First-principles data

- Ba4SiAs4 [P-43n]: r²SCAN+rVV10 nearest-neighbour bond length d(Si–As) 2.40 Å, nearest-neighbour bond length d(Ba–Si) 3.33 Å
- Mg2Rh4Ga3 [C2/m]: r²SCAN nearest-neighbour bond length d(Rh–Ga) 2.47 Å, nearest-neighbour bond length d(Mg–Rh) 2.63 Å